DFT results

1. ZrGeTe3 (Pnma, #62): r²SCAN+rVV10 net magnetic moment μ 0.0 μ_B/atom
2. FeRu2(CO)6Cl6·3H2O (P-1, #2): r²SCAN+U+rVV10 net magnetic moment μ 0.1 μ_B/atom